DFT results

Calculations on Ba₂RhPdSn₄ (space group Amm2, orthorhombic) with r²SCAN yield a unit cell volume of 437.0 Å³ and a number of formula units Z of 2. Calculations on Na₂CsScF₆ (space group I4/m, tetragonal) with LDA yield a unit cell volume of 343.4 Å³ and a number of atoms in the cell of 20. With PBE, we obtain for Ca₃Cr₄Ga₄ (space group I4̄3m, cubic) a cell volume V (Z = 2) of 456.5 Å³. With PBE, we obtain for In₂BiGaO₆ (space group R3, rhombohedral) a cell volume V (hexagonal axes) of 393.8 Å³, a number of atoms in the cell of 30 and a volume per atom of 13.13 Å³.